Simulation summary

BeTiO3 (beryllium titanate) in #26; r2SCAN; conventional cell volume (Z = 2): 113.4 Å³
BaAuGa2Al in I-4m2; optPBE-vdW; conventional cell volume (Z = 2): 233.3 Å³